| crystal | space group | functional | result |
|---|---|---|---|
| lead monotelluride | P63/mmc, no. 194 | PET-OMat-S (machine-learned potential) | unit cell volume 175.1 Å³; number of formula units Z 2 |
| Sr3Pd2Al9 | Immm, no. 71 | DFT-r2SCAN | cell volume V (Z = 2) 590.8 Å³ |
| hexagonal Co2Ge | P63/mmc | DFT-r2SCAN | volume of the unit cell (6 atoms) 67.01 Å³ |
| Ag2CdSiSSe3 | Cm, no. 8 | DFT (LDA) | unit-cell volume 375.7 Å³; number of formula units Z 2 |